First-principles data

Within PBEsol, CaCoSi (space group P4/nmm) is found to have a volume of the unit cell (Z = 2) of 108.2 Å³.
Within MACE-MPA-0 (machine-learned potential), TiCuSn (space group P63mc) is found to have a unit cell volume (6 atoms) of 102.7 Å³.